We ran PBEsol on delafossite CuGaO2 [R-3m] and found that its cell volume (hexagonal axes) is 131.3 Å³, its number of atoms in the cell is 12 and its volume per atom is 10.94 Å³.
We ran PBEsol on LaMnO3 [Pm-3m] and found that its cell volume is 57.07 Å³, its number of atoms in the cell is 5 and its volume per atom is 11.41 Å³.
We ran r2SCAN on marcasite FeTe2 [Pnnm] and found that its cell volume (Z = 2) is 127.1 Å³.
We ran r2SCAN on Tl2Hg3F8 [C2/m] and found that its cell volume is 520.8 Å³, its number of formula units Z is 2 and its volume per atom is 20.03 Å³.